Calculations on intermetallic V₃Cu₄ [Cmme] with PBEsol yield a unit cell volume of 336.6 Å³, a number of formula units Z of 4 and a volume per atom of 12.02 Å³.
Calculations on Cu₂YGdO₂Te₂ [P4mm] with r2SCAN yield a unit cell volume of 150.2 Å³ and a number of atoms in the cell of 8.
With r2SCAN, we obtain for RbCdInBr6 [P312] a unit cell volume (9 atoms) of 332.5 Å³.
With LDA, we obtain for KLi2Sb [Amm2] a unit cell volume (8 atoms) of 216.5 Å³ and a volume per atom of 27.06 Å³.
With r2SCAN, we obtain for intermetallic VMo₂Cr [Cmme] a unit cell volume of 2078 Å³ and a number of formula units Z of 36.
Calculations on the sodium calcium niobium oxide Na₃Ca₂NbO₆ [Fddd] with r2SCAN yield a unit cell volume of 1217 Å³ and a number of formula units Z of 8.
Calculations on the magnesium hafnium oxide Mg₆HfO₈ [Fm3̄m] with MACE-MPA-0 (machine-learned potential) yield a unit cell volume of 649.7 Å³, a number of formula units Z of 4 and a volume per atom of 10.83 Å³.
With PBEsol, we obtain for Fr2CdH4 [I4/mmm] a unit cell volume (14 atoms) of 283.5 Å³.
With HSE06, we obtain for the sodium cadmium tin telluride Na₂CdSnTe₄ [I4̄] a unit cell volume of 618.3 Å³, a number of formula units Z of 2 and a volume per atom of 38.64 Å³.
With r2SCAN+rVV10, we obtain for MgGa2Te4 [I-4] a unit cell volume (Z = 2) of 446.7 Å³ and a volume per atom of 31.91 Å³.
With PBEsol, we obtain for InSbNi2O6 [R3] a unit cell volume (hexagonal axes) of 327.6 Å³ and a number of atoms in the cell of 30.
Calculations on Bi₂O₂Se [I4/mmm] with PBE+D3 yield a unit cell volume (Z = 2) of 191.0 Å³ and a volume per atom of 19.10 Å³.
With r2SCAN, we obtain for SrHfP2 [R3m] a unit cell volume (hexagonal axes) of 275.8 Å³, a number of formula units Z of 3 and a volume per atom of 22.98 Å³.
Calculations on lonsdaleite (C) [P6₃/mmc] with PBE yield a unit cell volume of 22.87 Å³ and a number of atoms in the cell of 4.
Calculations on ScIn2AlO6 [Cm] with LDA yield a unit cell volume of 228.1 Å³ and a number of atoms in the cell of 20.
With r2SCAN, we obtain for SnNiCuNaO₄ [P2/m] a unit cell volume (Z = 2) of 186.2 Å³ and a volume per atom of 11.64 Å³.
Calculations on the cadmium tin antimonide CdSnSb₂ [Pmn2₁] with PBEsol yield a unit cell volume of 275.7 Å³ and a number of atoms in the cell of 8.
Calculations on CaMgTe₂O₆ [R3] with PBE yield a unit cell volume (hexagonal axes) of 561.9 Å³ and a number of atoms in the cell of 30.
Calculations on the chromium nitride CrN [P6̄m2] with r2SCAN yield a unit cell volume of 16.98 Å³ and a number of atoms in the cell of 2.
With r2SCAN, we obtain for intermetallic La₆Cu₂ZnAg₃ [I4mm] a unit cell volume of 632.8 Å³ and a number of atoms in the cell of 24.
Calculations on CdSb₇As [Cm] with r2SCAN+rVV10 yield a unit cell volume of 523.6 Å³ and a number of atoms in the cell of 18.
With HSE06+D3, we obtain for the indium aluminum bismuth antimonide InAl₄Bi₂Sb₃ [R3m] a unit cell volume (hexagonal axes) of 903.0 Å³ and a number of atoms in the cell of 30.
With r2SCAN, we obtain for the barium lanthanum copper arsenide Ba₃LaCuAs₄ [Cm] a unit cell volume of 548.8 Å³ and a number of atoms in the cell of 18.
Calculations on W3Ti2Al4 [C222] with PBEsol yield a unit cell volume (18 atoms) of 279.0 Å³.